Calculated properties

| compound | space group | system | method | remark | result |
|---|---|---|---|---|---|
| YB12 | Fm-3m | isolated Co solute atom | r2SCAN | it replaces Y | enthalpy of solution at saturation 3.06 eV; volume change of the host lattice -2.7 Å³ per solute atom; μ_solute 1.6 Bohr magnetons |
| Ti6Sn2O | P-3m1 | isolated Cu solute atom | r2SCAN | it replaces Sn | enthalpy of solution at saturation 0.64 eV; volume change of the host lattice -7.6 Å³ per solute atom |
| VNiP | Pnma | isolated Se solute atom | r2SCAN | it replaces P | enthalpy of solution at saturation 1.54 eV; volume change of the host lattice 6.2 Å³ per solute atom |
| delta-WN | P-6m2 | isolated Ge solute atom | r2SCAN | it replaces W | enthalpy of solution at saturation 1.28 eV; volume change of the host lattice 3.8 Å³ per solute atom |